compound & space group & case & method & remark & result \\
\hline
WSTe/MoTe$_2$ van der Waals heterostructure & - & - & r²SCAN+rVV10 & - & binding energy 17.6 meV/Å²; spacing 3.93 Å; interface dipole -0.0742 eV \\
Pa-3 PtP2(100) on P42/nmc HfO2(001) & - & - & r²SCAN+rVV10 with HSE06 band edges & - & valence offset (film less substrate) 3.78 eV; conduction offset (film less substrate) -0.763 eV \\
amorphous silicon calcium phosphorus boron oxide (Ca/(Si+Ca+P+B) = 0.29, P/(Si+Ca+P+B) = 0.11, B/(Si+Ca+P+B) = 0.08) & - & - & r²SCAN+rVV10 & a learned potential made the glass; this method failed its lab check; its conductivities tend to be low & Allen-Feldman thermal conductivity (600 K) 0.870 W/(m K) \\
Ti$_2$CrRh & P4/mmm, no. 123 & - & r2SCAN & metallic, and in good metals electrons carry most of the heat & bulk over shear modulus 1.88; longitudinal sound speed 6.28 km/s; transverse sound speed 3.51 km/s; mean sound speed 3.90 km/s; Debye temperature 478 K; minimum lattice thermal conductivity 1.3 W/(m K) \\
cadmium sulfide & P6$_3$mc, no. 186 & interstitial cadmium, growth conditions giving the lowest defect formation energy & r²SCAN+rVV10 with HSE06 band edges & - & formation energy with Fermi level at valence band top (charge +2) -1.41 eV \\
cubic TaRuSb(110) with a hexagonal LiPd(10$\bar{1}$0) overlayer & - & - & r²SCAN+rVV10 & - & shortest distance across 2.51 Å; interface dipole 0.15 eV \\
RbAcSiO$_4$ & P2$_1$/m, no. 11 & - & r2SCAN & - & hole mass (along b) 2.0 m_e; hole mass (at 12° from [101]) 6.8 m_e; hole mass (at 2° from [10−1]) 20 m_e \\
AgInTe$_2$O$_8$ & C2/m, no. 12 & (001) biaxial strain, ε = -1.5% & r²SCANh & - & computed band gap 1.34 eV \\
Co11Pt4Ge & I4/mmm & - & r2SCAN & - & shear modulus 79 GPa; Young's modulus 212 GPa \\
HfTiN (11$\bar{2}$0) & P3m1, no. 156 & 6.2-Å-thick slab & HSE06 & - & density of states within about 0.2 eV of the Fermi level 0.522 states/eV per atom \\
HfNbBi & C2/m, no. 12 & - & r2SCAN & - & states at Fermi level with spin-orbit coupling 0.70 per eV per atom \\
KBa$_2$CoN$_3$ & P2$_1$/m, no. 11 & - & r2SCAN & - & computed band gap 0.00 eV \\
CCl$_3$F & Pbca, no. 61 & - & r²SCAN+rVV10 & - & electron mass (along a) 1.9 m_e; electron mass (along b) 3.2 m_e; electron mass (along c) 27 m_e \\
Ca2PaIr2 & C2/c & - & r2SCAN & - & colour CIELAB (L*) 75; colour CIELAB (a*) 1; colour CIELAB (b*) 1; colour CIELAB (C*) 2 \\
Rb$_2$Cd$_2$PAs & P3m1, no. 156 & in the unit cell of Rb$_2$Ge$_2$PAs & LDA & - & density of states within about 0.2 eV of the Fermi level 0.734 states/eV per atom \\
α′-Ag3In & Pm-3m & - & SOGGA & doubtful & density of states within about 0.4 eV of the Fermi level 0.307 states/eV per atom \\
Co$_2$NiAl & Fm$\bar{3}$m, no. 225 & - & BEEF-vdW & - & computed band gap 0.00 eV \\
BaGa2O3S & Imm2 & - & r2SCAN & - & spontaneous polarisation 70.4 μC/cm²; switching barrier upper bound 209 meV/atom; polar well depth upper bound 209 meV/atom; ideal switching field upper bound 83.5 MV/cm; non-polar reference's energy above the crystal 209 meV/atom \\
magnesium metastannate & Cmcm, no. 63 & - & LDA & - & computed smallest direct gap 2.094 eV \\
La$_4$PtO$_8$ & Cmmm, no. 65 & P = 6 GPa & HSE06 & - & computed band gap 3.16 eV \\
CaEuFeSbO6 & Pm & - & r²SCAN+U & - & formation energy -2.47 eV/atom \\
Tm$_3$FeSi$_3$ & C2/m, no. 12 & - & r2SCAN & - & field gradient Vzz (Fe) -2.73 ×10²¹ V/m²; field gradient's asymmetry (Fe) 0.65 \\
Cd$_2$TeSe & P$\bar{4}$m2, no. 115 & tellurium vacancy, growth conditions giving the lowest defect formation energy & r²SCAN+rVV10 with HSE06 band edges & further charges may be stable & formation energy with Fermi level at valence band top (charge +2) 0.06 eV; formation energy with Fermi level at valence band top (charge +1) 1.16 eV; formation energy with Fermi level at valence band top (charge 0) 1.53 eV \\
nickel tungstate (010) & Cmmm, no. 65 & - & r2SCAN & - & surface ionization energy 6.37 eV \\